First-principles data

formula, symmetry, case, theory, result
trigonal SrCa₂, "P-3m1, no. 164", -, DFT-r2SCAN, states at the Fermi level per eV per atom of its element (Sr 4d) 0.96; states at the Fermi level per eV per atom of its element (Ca 3d) 0.63
cubic Na₄Ga₃Ge₃O₁₂Cl, "P-43n, no. 218", temp. 300 K, DFT-r2SCAN, frequency below which heat is carried in 100 nm grains (50%) 50 cm-1; frequency below which heat is carried in 100 nm grains (90%) 134 cm-1
(150)-oriented orthorhombic Ti₃N₂ surface, "Immm, no. 71", -, DFT-r2SCAN, work function 3.1 eV
langbeinite-type Rb₂Cd₂(SO₄)₃, -, -, DFT-r2SCAN, shear modulus 22.2 GPa; Young's modulus 55.6 GPa; Poisson ratio 0.25; density 4.04 g/cm³; hydrostatic bulk modulus 37.3 GPa; universal anisotropy index 0.06
orthorhombic BaAu₂Si₂, "Fddd, no. 70", -, DFT-r2SCAN, states at the Fermi level 0.29 per eV per atom
monoclinic Sr₂LaRhO₆, "P2₁/c, no. 14", -, DFT-r2SCAN, net magnetic moment 0.2 μB per atom
monoclinic Cm₂SBr₄, "C2/c, no. 15", -, r2SCAN+rVV10, distance to the next valence band of its spin 0.09 eV
orthorhombic La₂Pd₅Sn₃, "Ibam, no. 72", -, DFT-r2SCAN, mean Bader basin volume (La) 22.9 Å³; mean Bader basin volume (Pd) 22.0 Å³; mean Bader basin volume (Sn) 21.2 Å³